| Formula | Space group | Theory | Largest shear thickness coupling k2 [%] | Largest clamped film e31f [C/m²] | Largest harvesting figure [GPa] |
|---|---|---|---|---|---|
| GeO | Pca2₁, No. 29 | r²SCAN+rVV10 and r²SCAN | 2.4 | 0.30 | 0.9 |
| RhSi₃P₂ | P1, No. 1 | DFT-r2SCAN | 0.1 | 0.18 | 0.2 |
| Al3CrO6 | Pc | r²SCAN+U and HSE06 | 0.8 | 0.31 | 1.0 |
| Tb₃CuSnS₇ | P6₃, No. 173 | DFT-r2SCAN | 7.2 | 0.68 | 3.3 |